Within r2SCANh, orthorhombic Li$_3$GaP$_2$ [Cmce, orthorhombic] is found to have a total magnetic moment per atom of 0.00 μB/atom. Within r2SCAN+rVV10, orthorhombic CsCdScSe$_3$ [Cmcm, orthorhombic] is found to have an enthalpy of formation of -1.47 eV per atom. monoclinic Be$_7$Al$_2$S$_{10}$ [C2, monoclinic] was studied in r2SCAN, where its total magnetic moment per atom equals 0.00 μB/atom. Within r2SCAN, trigonal Mn$_2$C [P$\bar{3}$1m, trigonal] is found to have a largest local moment of 2.54 μ_B, a magnetisation μ$_{0M}$ of 1.97 T, a magnitude of the spin polarisation P at the Fermi energy of 39 % and a FM stabilisation energy against the most favourable competing order of 45 meV per magnetic atom.